DFT results

formula	symmetry	functional	remark	result
BiCrTeO₆	P3̄1c, #163	r2SCAN+U	-	percentage change in lattice constant a for a volume change of 1% 0.22; % change in c per 1% change in cell volume 0.56
CaBe2N2	I4/mcm	r2SCAN	-	percentage change in lattice constant a for a volume change of 1% 0.16; % change in c per 1% change in cell volume 0.68
barium lutetium oxide (BaLu₂O₄)	Pnma, #62	r2SCAN	-	percentage change in lattice constant a for a volume change of 1% 0.39; axial strain εb (%) at a volume strain of 1% 0.28; % change in c per 1% change in cell volume 0.33
barium yttrium silver selenide (BaYAgSe₃)	Cmcm, #63	r2SCAN+rVV10	-	percentage change in lattice constant a for a volume change of 1% 0.27; axial strain εb (%) at a volume strain of 1% 0.42; % change in c per 1% change in cell volume 0.32
hafnium copper germanide (HfCuGe₂)	P4/nmm, #129	r2SCAN	-	percentage change in lattice constant a for a volume change of 1% 0.30; % change in c per 1% change in cell volume 0.40
Sc₂Rh₄ZnGa intermetallic	P4/mmm, #123	r2SCAN	-	percentage change in lattice constant a for a volume change of 1% 0.33; % change in c per 1% change in cell volume 0.34
YBO₂Se	Cmc2₁, #36	r2SCAN	-	percentage change in lattice constant a for a volume change of 1% 0.28; axial strain εb (%) at a volume strain of 1% 0.56; % change in c per 1% change in cell volume 0.15
SrZnF4	I41/a	r2SCAN	-	percentage change in lattice constant a for a volume change of 1% 0.29; % change in c per 1% change in cell volume 0.41
potassium sodium rhenium hydride (KNaReH₉)	Pnma, #62	r2SCAN	-	percentage change in lattice constant a for a volume change of 1% 0.31; axial strain εb (%) at a volume strain of 1% 0.35; % change in c per 1% change in cell volume 0.34
potassium iridium fluoride (KIrF₆)	R3̄, #148	r2SCAN	In frozen waves, with the same functional and other k-points, the mode nearest to the one at 496 cm⁻¹ lies at 606, so that frequency is doubtful	percentage change in lattice constant a for a volume change of 1% 0.32; % change in c per 1% change in cell volume 0.36
hexagonal perovskite BaNiO₃	-	r2SCAN+U	-	percentage change in lattice constant a for a volume change of 1% 0.37; % change in c per 1% change in cell volume 0.25
ZnGeAsP	I2₁2₁2₁, #24	r2SCAN	-	percentage change in lattice constant a for a volume change of 1% 0.34; axial strain εb (%) at a volume strain of 1% 0.33; % change in c per 1% change in cell volume 0.33